Simulation summary

G0W0@r2SCAN predicts that Aurivillius-phase Ta2Bi2CaO9 (space group Cmc21) (start: r²SCAN) has a minimum over k of E_c(k) − E_v(k) in r2SCAN-based G0W0 of 4.74 eV and a difference between the direct and fundamental band gaps (G0W0 from r2SCAN) of 0.03 eV.
G0W0@r2SCAN predicts that LiHoSe2 (space group R-3m) (start: r²SCAN) (remark: 4f levels left out) has a minimum over k of E_c(k) − E_v(k) in r2SCAN-based G0W0 of 4.28 eV and a difference between the direct and fundamental band gaps (G0W0 from r2SCAN) of 1.25 eV.